First-principles data

## B3N2P [I-4m2], -2% biaxial strain in the (100) plane
MACE-MPA-0+D3(BJ) (machine-learned potential) results
V/N: 7.3 Å3/atom

## LuHBr [R-3m]
r²SCAN+rVV10 results
V/N: 18.6 Å3/atom

## KNaAl2Te4 [I422]
r²SCAN+rVV10 results
V/N: 30.3 Å3/atom

## Er2NiSb2 [P-4m2]
r²SCAN results
V/N: 24.0 Å3/atom